monoclinic HfZrO4 (102)/Au (111) stack
functional: r2SCAN+rVV10
remark: this method missed its lab check
film-normal component of the film material's bulk static dielectric tensor: 21.1
ion-clamped dielectric constant of the film's bulk crystal perpendicular to the film plane: 4.88